Simulation summary

formula & space group & system & theory & result \\
\hline
CdClF & #166 & - & r²SCAN+rVV10 & principal EFG component Vzz at the Cd site -0.062 ×10²¹ V/m²; electric field gradient asymmetry η at the cadmium nucleus 0.00; principal EFG component Vzz at the Cl site -1.69 ×10²¹ V/m²; electric field gradient asymmetry η at the chlorine nucleus 0.00; modulus of the chlorine nuclear quadrupole coupling e²Qq/h 3.35 MHz; frequency of the uppermost Cl NQR line 1.67 MHz \\
benitoite-type BaSi4O9 & - & conduction-band electrons & HSE06 + spin-orbit coupling & thermopower at 900 K for a doping level of 1e+18 cm⁻³ -583 μV/K; thermopower at 900 K for a doping level of 1e+19 cm⁻³ -386 μV/K; thermopower at 900 K for a doping level of 1e+20 cm⁻³ -200 μV/K; thermopower at 900 K for a doping level of 1e+21 cm⁻³ -84 μV/K \\
FePd6In & #123 & Tl atom occupying an In lattice site (TlIn), substituted fraction x = 1/4 & r²SCAN & electronic DOS in a window of about ±0.4 eV centered on the Fermi energy 0.651 states/eV per atom; spin polarization near the Fermi level -17.70 %; total magnetic moment per cell 18.54 Bohr magnetons; maximum spin magnetic moment on a single atom 3.608 Bohr magnetons \\
Sr2P2Se6 & #14 & conduction-band electrons & HSE06 + spin-orbit coupling & thermopower at 900 K for a doping level of 1e+18 cm⁻³ -743 μV/K; thermopower at 900 K for a doping level of 1e+19 cm⁻³ -545 μV/K; thermopower at 900 K for a doping level of 1e+20 cm⁻³ -347 μV/K; thermopower at 900 K for a doping level of 1e+21 cm⁻³ -152 μV/K \\
La6AsP2S3 & #12 & - & r²SCAN+rVV10 & plasma frequency 4.04 eV; √⟨v_F²⟩ 6.81 ×10⁵ m/s; ρλ 21.2 ×10⁻¹⁶ Ω m²; smallest intraband plasma frequency 3.91 eV; max. plasma freq. 4.23 eV; best-axis ρλ 19.6 ×10⁻¹⁶ Ω m² \\
Fe5O8 & #12 & - & PBEsol & average volume per atom 9.4 Å³ per atom \\
In2Sc3N5 & R3m & on the lattice of In2Ga3N5 & r²SCAN & average nearest-neighbor distance 2.032 Å; average of the 4 shortest interatomic distances from the Sc site 2.025 Å \\
rhombohedral nickel carbide & - & ε_biax = +2.4% in the (0001) plane, all other strains zero & PBEsol & lowest zone-centre optic mode frequency (negative when imaginary) 128.7 cm⁻¹ \\